{"compound": "K4ZnAs2", "space_group": "R-3m", "system": "potassium vacancy (VK), site 6c at 0 0 0.21, in the growth that favours it most", "method": "r²SCAN+rVV10 with HSE06 band edges", "remark": "further charges may be stable", "defect formation enthalpy with the Fermi energy at midgap [eV]": 1.29}
{"compound": "BeSiAsP", "space_group": "I2_12_12_1", "system": "lithium-on-beryllium substitution (LiBe), in the growth that favours it most", "method": "r²SCAN with HSE06 band edges", "defect formation enthalpy with the Fermi energy at midgap [eV]": 0.99}